DFT results

hexagonal ThPa₃Co₄Sn₄ (No. 189) by DFT (r2SCAN) => unit cell volume (36 atoms) 718.6 Å³
monoclinic Hf₃Ti₉Sn₆C₈ (No. 6) by DFT (r2SCAN) => unit cell volume 385.1 Å³, number of formula units Z 1, volume per atom 14.81 Å³
orthorhombic AuBr (gold(I) bromide) (No. 67) by rVV10 => volume of the conventional unit cell (8 atoms) 226.0 Å³
cubic KNa₃H₄ (No. 221) by DFT (PBEsol) => cell volume V (8 atoms) 129.3 Å³